DFT results

compound  symmetry  system  functional  remark  result
Sr2Pd4GeBi3  P-4m2, no. 115  -  DFT-PBEsol  -  electronic density of states near the Fermi level (within about 0.4 eV) 0.502 states/eV per atom
Rb3Tl3CrCl8  C2/m  -  r2SCAN+SOC  -  Cr orbital magnetic moment (spin quantization axis along [101]) -0.035 Bohr magnetons
ScInTeO6  P312, no. 149  -  DFT (r2SCAN)  -  size of the O NMR quadrupolar coupling CQ 6.67 MHz; highest NQR transition frequency for O 1.80 MHz
a-LaMgOxNy (La:Mg = 75:25, O:N = 87:13)  -  -  r2SCAN+rVV10  a learned potential made the glass  constant-volume specific heat (harmonic approximation, 500 K) 0.409 kJ/(kg K); constant-volume specific heat (harmonic approximation, 600 K) 0.417 kJ/(kg K)
intermetallic Ni3In2Bi  P6/mmm, no. 191  -  HISS  -  min. optical phonon freq. at Γ (imag. as negative) 46.07 cm^-1
cesium copper selenide (Cs3Cu8Se6)  C2/m, no. 12  -  DFT (r2SCAN)  -  Cs 5p orbital occupancy per atom 6.0; Cs 5p-band center vs. EF (occupied states) -9.45 eV; Cu 3d orbital occupancy per atom 9.8; Cu 3d-band center vs. EF (occupied states) -2.36 eV; Se 4p orbital occupancy per atom 5.0; Se 4p-band center vs. EF (occupied states) -3.47 eV
Zn(NH3)CO3  Pna21  electrons  r2SCAN+SOC  -  Seebeck coefficient at 600 K and a carrier concentration of 1e+18 cm⁻³ -521 μV K⁻¹; Seebeck coefficient at 600 K and a carrier concentration of 1e+19 cm⁻³ -324 μV K⁻¹; Seebeck coefficient at 600 K and a carrier concentration of 1e+20 cm⁻³ -144 μV K⁻¹
BaTe3 (barium tritelluride)  P-421m, no. 113  (100) surface plane, Te-terminated, with BaTe beneath, from the bulk band edges  r2SCAN+rVV10  -  surface ionization potential (IP) 5.44 eV
MgGeIn2Sb2O8  Cm, no. 8  -  GAM  -  theoretical band gap 1.91 eV
KLiSi2O5  P21, no. 4  for T = 600 K  DFT (r2SCAN)  -  lattice thermal conductivity along the a axis within a single 100 nm grain 0.95 W/(m·K); grain-interior phonon thermal conductivity parallel to b at 100 nm grain size 2.1 W/(m·K); single-grain lattice thermal conductivity κl (c axis, 100 nm grain) 1.9 W/(m·K)
CaCoH3  Pm-3m  -  DFT (r2SCAN)  -  largest sphere-integrated spin magnetisation 1.40 Bohr magnetons
intermetallic Sc8In  I4/mmm, no. 139  -  DFT (r2SCAN)  -  E_f -0.10 eV atom⁻¹
Sc4BiSbSe2  P2/m, no. 10  121Sb nuclear gamma resonance (NGR) spectrum  DFT (r2SCAN)  -  δIS (Sb, rel. to InSb) 1.51 mm/s; Sb quadrupole coupling constant 0.20 mm/s; electric field gradient Vzz at Sb -0.45 ×10²¹ V/m²; antimony electric field gradient (EFG) asymmetry parameter 0.50
Mg14CdZnO16  Pmmm  electrons  r2SCAN+SOC  -  maximum power factor divided by relaxation time at 300 K 2.5 ×10¹⁰ W/(m K² s); maximum power factor divided by relaxation time at 600 K 6.8 ×10¹⁰ W/(m K² s); maximum power factor divided by relaxation time at 900 K 12 ×10¹⁰ W/(m K² s)
Pt2Cu3  R-3m  -  DFT (r2SCAN)  -  single-crystal elastic constant C11 357 GPa; single-crystal elastic constant C12 144 GPa; single-crystal elastic constant C13 136 GPa; single-crystal elastic constant C33 321 GPa; single-crystal elastic constant C44 57.3 GPa; single-crystal elastic constant C14 -24.5 GPa
calcium hafnium sulfide (Ca2HfS4)  I4/mmm, no. 139  -  hybrid DFT (HSE06)  -  average volume per atom 24.3 Å3/atom
Sc3RuGaAl2Ge2  Amm2, no. 38  -  DFT (r2SCAN)  -  reflectance dip wavelength 550 nm; reflectance at the dip 45 %
LiNbO2  P63/mmc  -3% uniaxial strain along [11-20]  DFT (r2SCAN)  -  min. optical phonon freq. at Γ (imag. as negative) 70.63 cm^-1; mean high-frequency relative permittivity 8.181; static refractive index n(0) averaged over directions 2.860
Ba2Pd4Sb3P  P-4m2  -  DFT (r2SCAN)  -  volumetric mass density 7.78 g/cm3
potassium strontium vanadium selenide (KSrVSe4)  P21/m, no. 11  -  r2SCAN+rVV10  -  electron effective mass along b 0.86 m0; electron effective mass along an axis tilted 4 degrees from [10−1] 2.1 m0; electron effective mass along an axis tilted 12 degrees from [101] 3.9 m0
intermetallic ErRhPb  P-62m, no. 189  -  DFT (r2SCAN)  -  volumetric mass density 12.42 g/cm3; formation energy ΔEcp relative to the most competing phases -56 meV atom⁻¹; DOS at EF 0.56 per eV per atom
barium manganese iridium oxide (Ba2MnIrO6)  Fm-3m, no. 225  -  r2SCAN+U  -  effective valence band density of states (300 K) 2.2e+20 per cm³; energy separation to the next valence band of the same spin 0.00 eV; separation of the valence-band edges of the two spin channels 0.53 eV
yttrium silver selenide (YAgSe2)  P3m1, no. 156  -  PET-OMAD-S (machine-learned potential)  -  min. optical phonon freq. at Γ (imag. as negative) 64.62 cm^-1; direction-averaged lattice contribution to the thermal conductivity at 300 K 1.066 W/(m·K); lattice thermal conductivity perpendicular to the c axis at 300 K 1.273 W/(m·K); lattice thermal conductivity in the c direction at 300 K 0.652 W/(m·K); mean κ_lat of the monoisotopic crystal at T = 300 K 1.068 W/(m·K)
intermetallic CaZrPt  P4/nmm, no. 129  -  DFT (r2SCAN)  -  E_f -0.82 eV atom⁻¹